Computed values

alpha-cristobalite-like carbon dioxide (CO2) | DFT (PBEsol) | isotropically averaged linear thermal expansion coefficient (TEC) at room temperature: 5.807 ×10⁻⁶ K⁻¹ | Grüneisen parameter at room temperature: 0.888 | constant-pressure heat capacity at room temperature: 35.13 J/(mol K) | entropy S at T = 298.15 K: 23.640 J/(mol K)
Mg3NBi [Pm-3m] | DFT (PBEsol) | frequency of the lowest Γ-point optical mode (negative values denote imaginary frequencies): 138.3 1/cm | isotropically averaged linear thermal expansion coefficient (TEC) at room temperature: 14.50 ×10⁻⁶ K⁻¹ | Grüneisen parameter at room temperature: 1.578 | constant-pressure heat capacity at room temperature: 112.20 J/(mol K) | entropy S at T = 298.15 K: 134.65 J/(mol K) | Δn (n_e − n_o): 0.000
RuNi5Cr2 [Immm] | r2SCAN meta-GGA | energy above hull (E_hull): 52 meV atom⁻¹ | crystal binding energy relative to isolated atoms: 4.52 eV per atom | total DOS at the Fermi energy: 0.96 per eV per atom | band-structure Sommerfeld coefficient γ_band: 18.16 mJ/(mol K²) | mass density: 8.90 g/cc
divanadium phosphide (V2P) [Pnma] | r2SCAN meta-GGA | phonon entropy at 50 K: 2.1 J/(mol K) | phonon entropy at 100 K: 13.2 J/(mol K) | phonon entropy at 200 K: 41.7 J/(mol K) | phonon entropy at 298 K: 65.1 J/(mol K) | phonon entropy at 600 K: 113.1 J/(mol K) | phonon entropy at 1000 K: 150.3 J/(mol K)
NiC6N2H4Br2 [Pmc21] | r²SCAN+rVV10 | C_v(50 K): 51 J/(mol K) | C_v(100 K): 99 J/(mol K) | C_v(200 K): 150 J/(mol K) | C_v(298 K): 186 J/(mol K) | C_v(600 K): 262 J/(mol K) | C_v(1000 K): 310 J/(mol K)
Ba6SbTe2I3 [C2/m] | r²SCAN+rVV10 | energy above hull (E_hull): 0.0 meV atom⁻¹ | crystal binding energy relative to isolated atoms: 3.95 eV per atom | total DOS at the Fermi energy: 0.38 per eV per atom | band-structure Sommerfeld coefficient γ_band: 10.8 mJ/(mol K²) | mass density: 5.08 g/cc | formation energy per atom including spin-orbit coupling: -1.812 eV per atom
Zn3Cu4 [I4/mmm] | r2SCAN meta-GGA | energy above hull (E_hull): 38 meV atom⁻¹ | crystal binding energy relative to isolated atoms: 2.92 eV per atom | total DOS at the Fermi energy: 0.25 per eV per atom | band-structure Sommerfeld coefficient γ_band: 4.20 mJ/(mol K²) | mass density: 8.63 g/cc
bismuthyl nitrate (BiO(NO3)) [Pcca] | r²SCAN+rVV10 | C_v(50 K): 30.0 J/(mol K) | C_v(100 K): 58.8 J/(mol K) | C_v(200 K): 87.0 J/(mol K) | C_v(298 K): 103.2 J/(mol K) | C_v(600 K): 129.0 J/(mol K) | C_v(1000 K): 140.4 J/(mol K)
PdCo5 [C2/m] | r2SCAN meta-GGA | energy above hull (E_hull): 68 meV atom⁻¹ | crystal binding energy relative to isolated atoms: 4.56 eV per atom | total DOS at the Fermi energy: 0.78 per eV per atom | band-structure Sommerfeld coefficient γ_band: 11.04 mJ/(mol K²) | mass density: 9.58 g/cc
BiNiTe [P3m1] | PBEsol+DMFT | Sommerfeld coefficient γ: 3.090 mJ/(mol K²)
PrCuO3 [R-3c] | PBEsol+DMFT | Sommerfeld coefficient γ: 4.235 mJ/(mol K²)
RuCaC [P4/nmm] | PBEsol+DMFT | Sommerfeld coefficient γ: 3.279 mJ/(mol K²)
Ni2Se [Cmcm] | r²SCAN+rVV10, harmonic, at constant volume | r2SCAN harmonic phonon heat capacity at 298 K: 69.3 J/(mol K)
Sc5NiIn4 [P4/mmm] | r2SCAN meta-GGA | energy above hull (E_hull): 28 meV atom⁻¹ | crystal binding energy relative to isolated atoms: 3.98 eV per atom | total DOS at the Fermi energy: 0.53 per eV per atom | band-structure Sommerfeld coefficient γ_band: 12.4 mJ/(mol K²) | mass density: 5.88 g/cc
Ni4Pd, (100)-cut slab, ~7 Å slab cut parallel to the {211} planes of the cubic parent structure | PBEsol+DMFT | Sommerfeld coefficient γ: 162.45 mJ/(mol K²)
Fe2W2ScLa [Pmna], superlattice with 2/2 periodicity | PBEsol+DMFT | Sommerfeld coefficient γ: 22.524 mJ/(mol K²)